r²SCAN gives ZrTaNb in Imma a Fermi-level DOS projected onto Zr 4d orbitals (per eV per Zr atom) of 1.76, a Fermi-level DOS projected onto Ta 5d orbitals (per eV per Ta atom) of 1.39 and a Fermi-level DOS projected onto Nb 4d orbitals (per eV per Nb atom) of 1.32.

r²SCAN gives germanium oxide (GeO2) in No. 40 (remark: signs depend on the cell's orientation) an electronic contribution to the Pockels coefficient r42 of -1.05 pm/V, an electronic contribution to the Pockels coefficient r13 of 1.15 pm/V, an electronic contribution to the Pockels coefficient r51 of 1.16 pm/V, an electronic contribution to the Pockels coefficient r23 of -1.04 pm/V and an electronic contribution to the Pockels coefficient r33 of -0.10 pm/V.